Computed values

At the r2SCAN level, Ag1 Nb1 O3 in #161 shows a volume of the unit cell (hexagonal axes, 30 atoms) of 368.1 Å³. At the LDA level, high-temperature GeS2 shows a volume of the unit cell of 1140 Å³, a number of atoms in the cell of 48 and a volume per atom of 23.75 Å³. At the PBEsol level, La1 O6 Sc2 Ti1 in #164 shows a volume of the unit cell of 131.3 Å³ and a number of atoms in the cell of 10. At the r2SCAN level, Mo1 Re1 S2 Te2 in #44 shows a volume of the unit cell (Z = 4) of 532.3 Å³ and a volume per atom of 22.18 Å³.